DFT results

| Compound | Space group | System | Functional | Frequency below which phonons contribute 90% of κL [cm⁻¹] |
|---|---|---|---|---|
| CaB2S4 | Pbcn | at T = 300 K | r²SCAN | 429 |